{"formula": "anatase TiO2", "case": "N–H defect pair (N_O–H_i)", "xc": "hybrid DFT (HSE06)", "remark": "the host may rearrange around N_O–H_i(+8); N_O–H_i(+8) may not be converged; the host may rearrange around N_O(+7); N_O(+7) may not be converged", "Eb (energy released on pairing) for (N_O–H_i)•••••••• formed from N_O••••••• + H_i• [eV]": -0.44}
{"formula": "C8H9BrN2O4", "sg": "P-1", "xc": "r2SCAN+rVV10", "average Bader volume per C atom [Å^3]": 8.5, "average Bader volume per H atom [Å^3]": 5.7, "average Bader volume per O atom [Å^3]": 16.3, "average Bader volume per N atom [Å^3]": 10.2, "average Bader volume per Br atom [Å^3]": 34.3}
{"formula": "Mg3In4Ga2", "sg": "C2/c", "xc": "DFT (r2SCAN)", "smallest gallium–gallium separation d_min [Å]": 2.57, "minimum magnesium–gallium bond distance d_min [Å]": 2.84, "minimum indium–gallium bond distance d_min [Å]": 2.94}
{"formula": "h-WO3", "sg": "P6/mmm", "case": "electrons", "xc": "HSE06 with spin–orbit coupling", "Seebeck coefficient S at T = 600 K and doping concentration 1e+18 cm⁻³ [μV/K]": -599, "Seebeck coefficient S at T = 600 K and doping concentration 1e+19 cm⁻³ [μV/K]": -402, "Seebeck coefficient S at T = 600 K and doping concentration 1e+20 cm⁻³ [μV/K]": -214, "Seebeck coefficient S at T = 600 K and doping concentration 1e+21 cm⁻³ [μV/K]": -51}
{"formula": "SrEuAg4Sn4", "sg": "P4mm", "xc": "DFT (r2SCAN)", "volume per atom [Å³/atom]": 25}
{"formula": "La6Bi3PSe2", "sg": "C2/m", "xc": "DFT (r2SCAN)", "volume per atom [Å³/atom]": 32}
{"formula": "Sr2Ge", "sg": "Fm-3m", "xc": "DFT (r2SCAN)", "average Sr vibrational frequency ωav [cm^-1]": 96, "average Ge vibrational frequency ωav [cm^-1]": 115}
{"formula": "melt-quenched amorphous Si0.56Ca0.32Y0.12O1.62", "xc": "r2SCAN+rVV10", "remark": "a learned potential made the glass", "mass density (ρ) [g/cm^3]": 3.04}
{"formula": "V2Ru3Zn", "sg": "P4/mmm", "case": "99Ru Mössbauer spectrum", "xc": "DFT (r2SCAN)", "average isomer shift relative to Ru metal [mm/s]": -0.08}
{"formula": "Sr2ZnS3", "sg": "Pnma", "case": "Zn on S's site, site 4c at 0.01 0.25 0.4", "xc": "r2SCAN with HSE06 band edges", "ZPL of the conduction-band-to-defect transition (initial charge state +2) [eV]": 1.93, "reorganisation energy λ for electron capture by a centre of charge +2 [eV]": 0.70, "average phonon energy ⟨ħω⟩ for electron trapping at a defect of charge +2 [meV]": 24, "Huang–Rhys factor (lower bound) for electron capture in the +2 charge state": 28.5, "classical barrier height Eb for radiationless electron capture at defect charge +2 [eV]": 0.55, "luminescence band maximum for radiative capture of an electron by the defect with charge +2 [eV]": 1.23}
{"formula": "BaY4Si5O17", "sg": "P21/m", "case": "F-for-O substitution (F_O), crystallographic site 4f, (x, y, z) = (0.36, 0.67, 0.7)", "xc": "r2SCAN with HSE06 band edges", "transition level (+1/−1) above Ev [eV]": 4.94, "transition level (+1/−1) below Ec [eV]": 1.70}
{"formula": "CsCdBi", "sg": "P4/nmm", "xc": "hybrid DFT (HSE06)", "calculated energy band gap [eV]": 0.0}
{"formula": "ordered PdAl0.75Ga0.25", "sg": "Im-3m", "xc": "DFT-PBEsol", "calculated energy band gap [eV]": 0.0}
{"formula": "Ag2AuAsS4", "sg": "I-4", "case": "holes", "xc": "HSE06 with spin–orbit coupling", "Seebeck coefficient S at T = 600 K and doping concentration 1e+18 cm⁻³ [μV/K]": 711, "Seebeck coefficient S at T = 600 K and doping concentration 1e+19 cm⁻³ [μV/K]": 515, "Seebeck coefficient S at T = 600 K and doping concentration 1e+20 cm⁻³ [μV/K]": 331, "Seebeck coefficient S at T = 600 K and doping concentration 1e+21 cm⁻³ [μV/K]": 165}
{"formula": "Sc3Ni4Sn2", "sg": "P-3m1", "xc": "DFT (r2SCAN)", "electronic density of states at the Fermi level N(EF) [per eV per atom]": 0.65}
{"formula": "CaScIrO6(10-12) surface", "sg": "P-31c", "case": "O-terminated, with O, O and O beneath", "xc": "DFT (r2SCAN)", "average surface stress (fxx + fyy)/2 (positive in tension) [N/m]": 0.1}